We ran PET-OMat-S (machine-learned potential) on HfCu2Te3 in P21/m and found that its lowest optical-branch frequency at the BZ center (negative for an imaginary mode) is 29.61 cm^-1.
When AlGaBSb3 in C2221 is calculated with r2SCAN meta-GGA, the lowest optical-branch frequency at the BZ center (negative for an imaginary mode) is 64.76 cm^-1, the κ_l,avg (300 K) is 27.93 W/(m K) and the direction-averaged lattice contribution to the thermal conductivity at room temperature with every element isotopically pure is 28.66 W/(m K).
When WZr2Si6 in C222 (on the lattice of Ta2WSi6) is calculated with r2SCAN meta-GGA, the lowest optical-branch frequency at the BZ center (negative for an imaginary mode) is 117.3 cm^-1.
We ran HSE06 hybrid DFT on AlCu7 in Fm-3m and found that its lowest optical-branch frequency at the BZ center (negative for an imaginary mode) is 100.9 cm^-1.